DFT results

[DFT-LDA] ordered Sn0.25Ge0.75 (C2), (1 0 0) surface, 10.4 Å film, hydrogen-capped (remark: doubtful: it includes the strain energy of another functional's geometry): γ (relative to bulk and molecular H2) = 0.237 J m⁻²